{"compound": "C₁₆H₂₂Fe₃N₂O₂₀P₄", "space_group": "P1̄", "method": "r²SCAN+rVV10", "spin polarisation of current [%]": -74}
{"compound": "Rb₄CrNp₃S₈", "space_group": "R3̄m", "method": "r²SCAN+rVV10", "spin polarisation of current [%]": 100}
{"compound": "Cs3Li2F6", "space_group": "I4/mmm", "method": "r²SCAN", "spin polarisation of current [%]": -100}
{"compound": "KFeUSe₃", "space_group": "Cmcm", "method": "r²SCAN+rVV10", "spin polarisation of current [%]": -100}